Computed values

| Formula | Space group | Functional | Result |
|---|---|---|---|
| Cs₂Li₂SeTe | P4mm | SevenNet-0 (machine-learned potential) | unit cell volume 196.5 Å³; number of formula units Z 1; volume per atom 32.75 Å³ |
| ScAl3O6 | R-3 | SevenNet-l3i5 (machine-learned potential) | unit cell volume (hexagonal axes, Z = 3) 302.1 Å³ |
| cesium thulium cadmium telluride (CsTmCdTe₃) | Cmcm | r2SCAN+rVV10 | unit cell volume (Z = 4) 870.7 Å³ |
| NaBH8O7 | P-1 | MACE-MPA-0+D3(BJ) (machine-learned potential) | unit cell volume (34 atoms) 294.2 Å³; volume per atom 8.653 Å³ |
| Ir-Pt-Sn compound IrPt₃Sn₄ | P2/m | r2SCAN | unit cell volume (Z = 1) 160.6 Å³ |
| sodium silver oxide (Na₃AgO₂) | Ibam | r2SCAN | unit cell volume (Z = 4) 346.6 Å³ |
| cubic CdS | F4̄3m | mBEEF | unit cell volume (8 atoms) 206.4 Å³; volume per atom 25.80 Å³ |
| cobalt nickel silicide (CoNi₅Si₂) | P4/mmm | r2SCAN | unit cell volume 83.36 Å³; number of formula units Z 1 |